Calculations on a La substitutional on Sr (LaSr) in orthorhombic SrBiO2Br (space group Cmcm) with r2SCAN with HSE06 band edges (remark: further charges may be stable) yield a N_unpaired (q = +1) of 0.00 and a N_unpaired (q = 0) of 1. With r2SCAN with HSE06 band edges, we obtain for interstitial Cu in CaF2 (space group Pnma) (remark: further charges may be stable) a N_unpaired (q = +2) of 1, a N_unpaired (q = +1) of 0.00 and a N_unpaired (q = -1) of 0.00. Calculations on a Mg substitutional on Y (MgY) in hexagonal YF3 (space group P63/m) with r2SCAN with HSE06 band edges yield a N_unpaired (q = +2) of 1, a N_unpaired (q = +1) of 0.00, a N_unpaired (q = 0) of 1 and a N_unpaired (q = -1) of 0.00. Calculations on interstitial H in BaMo4O8(PO4)2 (space group I-42m) with r2SCAN with HSE06 band edges yield a N_unpaired (q = +1) of 0.00, a N_unpaired (q = 0) of 1 and a N_unpaired (q = -1) of 0.00. With r2SCAN with HSE06 band edges, we obtain for a missing N atom (VN) in orthorhombic Ba5Si2N6 (space group P212121) (position 4a, x/a = 0.16, y/b = 0.74, z/c = 0.71) (remark: further charges may be stable) a N_unpaired (q = +3) of 0.00, a N_unpaired (q = +2) of 1 and a N_unpaired (q = +1) of 0.00. Calculations on a Ga antisite on the Mg site (GaMg) in trigonal AgMgGaF6 (space group P-31c) with r2SCAN with HSE06 band edges yield a N_unpaired (q = +1) of 0.00, a N_unpaired (q = 0) of 1 and a N_unpaired (q = -1) of 0.00. With r2SCAN+rVV10 with HSE06 band edges, we obtain for interstitial H in InBr3 (space group R-3) a N_unpaired (q = +1) of 0.00, a N_unpaired (q = 0) of 1 and a N_unpaired (q = -1) of 0.00. Calculations on a Sb antisite on the Ga site (SbGa) in cubic GaAl3Sb4 (space group P-43m) with r2SCAN+rVV10 with HSE06 band edges (remark: further charges may be stable) yield a N_unpaired (q = +2) of 0.00, a N_unpaired (q = +1) of 1 and a N_unpaired (q = 0) of 0.00. Calculations on a missing Ir atom (VIr) in monoclinic Ti2Ir2BiAs (space group Pm) (position 1a, x/a = 0.74, y/b = 0, z/c = 0.01) with r2SCAN with HSE06 band edges yield a N_unpaired (q = +1) of 0.00, a N_unpaired (q = 0) of 1, a N_unpaired (q = -1) of 2 and a N_unpaired (q = -2) of 3. Calculations on a Ni substitutional on Al (NiAl) in hexagonal Al5C3N (space group P63/mmc) (Wyckoff position 4f (1/3, 2/3, 0.05)) with r2SCAN with HSE06 band edges yield a N_unpaired (q = +1) of 2, a N_unpaired (q = 0) of 3, a N_unpaired (q = -1) of 2, a N_unpaired (q = -2) of 1 and a N_unpaired (q = -3) of 0.00. With r2SCAN with HSE06 band edges, we obtain for Mn on Ga's site in Ag2Ga2Se3S (space group C2) (remark: further charges may be stable) a N_unpaired (q = 0) of 4 and a N_unpaired (q = -1) of 5. With r2SCAN with HSE06 band edges, we obtain for O vacancy in Al2Ge2O7 (space group C2/c) (site 4e at 0 0.67 0.25) a N_unpaired (q = +2) of 0.00, a N_unpaired (q = 0) of 0.00 and a N_unpaired (q = -1) of 1. Calculations on a C substitutional on O (CO) in β-NaGaO2 (position 4a, x/a = 0.04, y/b = 0.59, z/c = 0.36) with r2SCAN with HSE06 band edges (remark: further charges may be stable) yield a N_unpaired (q = +4) of 0.00, a N_unpaired (q = +3) of 1, a N_unpaired (q = +2) of 0.00, a N_unpaired (q = 0) of 2 and a N_unpaired (q = -1) of 1. With r2SCAN+rVV10 with HSE06 band edges, we obtain for K vacancy in KSb (space group P21/c) (site 4e at 0.24 0.67 0.53) (remark: further charges may be stable) a N_unpaired (q = 0) of 1 and a N_unpaired (q = -1) of 0.00. With r2SCAN with HSE06 band edges, we obtain for N on Bi's site in half-Heusler YPdBi (space group F-43m) (remark: further charges may be stable) a N_unpaired (q = -1) of 1. Calculations on an Al substitutional on Hf (AlHf) in scheelite-type HfGeO4 with r2SCAN with HSE06 band edges yield a N_unpaired (q = +3) of 0.00, a N_unpaired (q = +2) of 1, a N_unpaired (q = +1) of 0.00, a N_unpaired (q = 0) of 1 and a N_unpaired (q = -1) of 0.00. With r2SCAN with HSE06 band edges, we obtain for Al vacancy in Ga3AlN4 (space group P-43m) a N_unpaired (q = -2) of 1 and a N_unpaired (q = -3) of 0.00. With r2SCAN with HSE06 band edges, we obtain for a S substitutional on F (SF) in triclinic ZnTaO3F (space group P-1) (remark: further charges may be stable) a N_unpaired (q = +3) of 0.00, a N_unpaired (q = 0) of 1 and a N_unpaired (q = -1) of 0.00. Calculations on a Mg substitutional on Ga (MgGa) in monoclinic RbGaCr2O8 (space group C2/m) with r2SCAN with HSE06 band edges yield a N_unpaired (q = 0) of 1 and a N_unpaired (q = -1) of 0.00. With r2SCAN+rVV10 with HSE06 band edges, we obtain for Hg vacancy in HgCd2S3 (space group Cc) (remark: further charges may be stable) a N_unpaired (q = +2) of 0.00, a N_unpaired (q = 0) of 0.00, a N_unpaired (q = -1) of 1 and a N_unpaired (q = -2) of 0.00. With r2SCAN+rVV10 with HSE06 band edges, we obtain for a Se antisite on the Cd site (SeCd) in tetragonal Cd2TeSe (space group P-4m2) (remark: further charges may be stable) a N_unpaired (q = +1) of 1 and a N_unpaired (q = 0) of 0.00. With r2SCAN+rVV10 with HSE06 band edges, we obtain for a native Zr interstitial (Zr(i)) in rhombohedral ZrNBr (space group R-3m) (remark: further charges may be stable) a N_unpaired (q = +4) of 0.00, a N_unpaired (q = +3) of 1 and a N_unpaired (q = +2) of 2. Calculations on N on O's site in Ba2Ti4O9F2 (space group C2/m) (site 4i at 0.35 0 0.44) with r2SCAN with HSE06 band edges yield a N_unpaired (q = +1) of 0.00, a N_unpaired (q = 0) of 1 and a N_unpaired (q = -1) of 0.00. Calculations on a native P interstitial (P(i)) in CdSnP2 chalcopyrite with r2SCAN+rVV10 with HSE06 band edges yield a N_unpaired (q = +1) of 0.00, a N_unpaired (q = 0) of 1 and a N_unpaired (q = -1) of 0.00. Calculations on a N substitutional on O (NO) in trigonal Ag2InGaO4 (space group P-3m1) (Wyckoff position 2d (1/3, 2/3, 0.42)) with r2SCAN with HSE06 band edges (remark: further charges may be stable) yield a N_unpaired (q = 0) of 1 and a N_unpaired (q = -1) of 0.00. Calculations on a N substitutional on O (NO) in monoclinic Cs2C2O4 (space group P21/c) (on the 4e position, fractional coordinates 0.23, 0.05, 0.33) with r2SCAN with HSE06 band edges yield a N_unpaired (q = +1) of 0.00, a N_unpaired (q = 0) of 1 and a N_unpaired (q = -1) of 0.00. Calculations on a missing Ge atom (VGe) in orthorhombic SrCu2GeSe4 (space group Ama2) with r2SCAN with HSE06 band edges (remark: further charges may be stable) yield a N_unpaired (q = +2) of 0.00, a N_unpaired (q = -2) of 0.00 and a N_unpaired (q = -3) of 1. Calculations on a Te substitutional on Sb (TeSb) in orthorhombic Ag2BiSbSe4 (space group Imma) with r2SCAN with HSE06 band edges (remark: further charges may be stable) yield a N_unpaired (q = +1) of 0.00 and a N_unpaired (q = 0) of 1. With r2SCAN+rVV10 with HSE06 band edges, we obtain for a Te antisite on the Cd site (TeCd) in trigonal CdZnTe2 (space group P3m1) (remark: further charges may be stable) a N_unpaired (q = +2) of 0.00, a N_unpaired (q = +1) of 1, a N_unpaired (q = 0) of 0.00 and a N_unpaired (q = -2) of 0.00. With r2SCAN with HSE06 band edges, we obtain for an Al substitutional on Zn (AlZn) in tetragonal Ba2ZnGe2O7 (space group P-421m) a N_unpaired (q = +1) of 0.00, a N_unpaired (q = 0) of 1 and a N_unpaired (q = -1) of 0.00. Calculations on interstitial H in ZnWO4 (space group P2/c) with r2SCAN with HSE06 band edges (remark: further charges may be stable) yield a N_unpaired (q = +1) of 0.00 and a N_unpaired (q = 0) of 1. Calculations on Mg on Na's site in Na5Nd4Si4O16F (space group I-4) (site 8g at 0.09 0.39 0.48) with r2SCAN with HSE06 band edges (remark: further charges may be stable) yield a N_unpaired (q = +1) of 0.00 and a N_unpaired (q = 0) of 1.